Calculated properties

rutile GeO2 (P42/mnm) / r2SCAN meta-GGA / bulk modulus B_0: 252 GPa; vs observed: bulk modulus = 258.85 GPa (rutile, 293 K, adiabatic, Hill average of single-crystal constants, ultrasonic pulse)
orthorhombic Sc4PtGa3 (No. 25) / r2SCAN meta-GGA / bulk modulus B_0: 92 GPa
orthorhombic BPH4 (No. 31) / r²SCAN+rVV10 / bulk modulus B_0: 17 GPa
rhombohedral In3SnO6 (No. 146) / r²SCAN+rVV10 / bulk modulus B_0: 164 GPa
triclinic Pd2Co3NiSn8 (No. 1) / MACE-MPA-0 (machine-learned potential) / bulk modulus B_0: 99 GPa
orthorhombic Ca2Au2In (No. 71) / r2SCAN meta-GGA / bulk modulus B_0: 59 GPa
tetragonal ScPdIn5 (No. 123) / r2SCAN meta-GGA / bulk modulus B_0: 74 GPa
CaCu2AgAs2 (P-3m1) / r2SCAN meta-GGA / bulk modulus B_0: 75 GPa
monoclinic Ti5NbO12 (No. 12) / r2SCAN meta-GGA / bulk modulus B_0: 226 GPa
orthorhombic Rb3Pd9Ge4Si2 (No. 63) / r2SCAN meta-GGA / bulk modulus B_0: 92 GPa
cubic Ba2HfTiO6 (No. 225) / r2SCAN meta-GGA / bulk modulus B_0: 176 GPa
monoclinic Cs4NaLiB2P4 (No. 8) / SevenNet-l3i5 (machine-learned potential) / bulk modulus B_0: 10 GPa
triclinic GeSi15 (No. 1) / r2SCAN meta-GGA / bulk modulus B_0: 95 GPa
tetragonal ZrCo2Cu (No. 123) / r2SCAN meta-GGA / bulk modulus B_0: 169 GPa
Sb8S3 (R-3m) / r²SCAN+D4 / bulk modulus B_0: 35 GPa
rhombohedral La6Ru2RhAu (No. 146) / r2SCAN meta-GGA / bulk modulus B_0: 37 GPa
monoclinic Zn2Ga2Sn2Bi5Sb (No. 5) / DFT (PBEsol) / bulk modulus B_0: 42 GPa
orthorhombic MnCo (No. 74) / r2SCAN meta-GGA / bulk modulus B_0: 139 GPa
rhombohedral Ti4CN3 (No. 166) / r2SCAN meta-GGA / bulk modulus B_0: 288 GPa
UPtGa5 (P4/mmm) / r2SCAN meta-GGA / bulk modulus B_0: 105 GPa
monoclinic Ba2CaIn2P4 (No. 12) / r²SCAN+rVV10 / bulk modulus B_0: 49 GPa
triclinic Ba24Zr5VO36 (No. 2) / r2SCAN meta-GGA / bulk modulus B_0: 83 GPa
orthorhombic Nd3Cu4Sn4 (No. 71) / r2SCAN meta-GGA / bulk modulus B_0: 84 GPa
TiRuRhAl (F-43m) / r2SCAN meta-GGA / bulk modulus B_0: 227 GPa
TiPd6Ag (P4/mmm) / r2SCAN meta-GGA / bulk modulus B_0: 172 GPa
tetragonal YMn2AlGe (No. 107) / r2SCAN meta-GGA / bulk modulus B_0: 80 GPa
skutterudite PrRu4Sb12 / r2SCAN meta-GGA / bulk modulus B_0: 104 GPa; vs observed: bulk modulus = 111 GPa (filled skutterudite)
tetragonal Ag2MnGeTe4 (No. 121) / r2SCAN meta-GGA / bulk modulus B_0: 43 GPa
hexagonal Mg3Rh2ZnIn3 (No. 189) / r2SCAN meta-GGA / bulk modulus B_0: 84 GPa
LaIr3 (R-3m) / r2SCAN meta-GGA / bulk modulus B_0: 197 GPa
YPdF5 (P-1) / r2SCAN meta-GGA / bulk modulus B_0: 26 GPa
CuTi5S10 (P-1) / r2SCAN meta-GGA / bulk modulus B_0: 56 GPa